First-principles data

When Sn2SbBr (P-6m2) is calculated with PET-OMAD-S (machine-learned potential), the unit cell volume is 123.3 Å³, the number of formula units Z is 1 and the volume per atom is 30.84 Å³.
We ran DFT-PBEsol on NiPt4WMoSi5 (Pm) and found that its unit cell volume is 173.4 Å³ and its number of formula units Z is 1.
When Pt4Ca5 (C2/m) is calculated with SevenNet-0 (machine-learned potential), the unit cell volume (18 atoms) is 438.5 Å³.
When LaMnSi3 (P63/mmc) is calculated with DFT-PBE, the unit cell volume is 170.5 Å³ and the number of formula units Z is 2.
When Ir2YGeP (I4mm) is calculated with DFT-PBEsol, the unit cell volume (10 atoms) is 162.6 Å³.
We ran DFT-HSE06 on Lu2Te4O11 (C2/c) and found that its unit cell volume (68 atoms) is 975.1 Å³.
When AlScN2 (P4/mmm) is calculated with DFT-PBEsol, the unit cell volume is 39.66 Å³ and the number of formula units Z is 1.
We ran DFT-r2SCAN on BeK2O2 (P2_1/c) and found that its unit cell volume (20 atoms) is 317.6 Å³.
We ran PBE0 on Sr2Br3F13 (P-1) and found that its unit cell volume is 367.6 Å³ and its number of atoms in the cell is 18.
When monoclinic aluminum niobate is calculated with DFT-PBE, the unit cell volume is 288.7 Å³ and the number of atoms in the cell is 24.
We ran DFT-r2SCAN on Ga4Nb2Y (I4/mmm) and found that its unit cell volume is 251.3 Å³, its number of formula units Z is 2 and its volume per atom is 17.95 Å³.
When K3MoO7P (C2/m) is calculated with DFT-r2SCAN, the unit cell volume (48 atoms) is 737.8 Å³.